Computed values

When C8H2Cu2O6 (space group R-3) is calculated with r2SCAN+rVV10, the average QTAIM charge of Cu is 1.22 e, the average QTAIM charge of H is 0.10 e, the average QTAIM charge of C is 0.57 e and the average QTAIM charge of O is -1.20 e.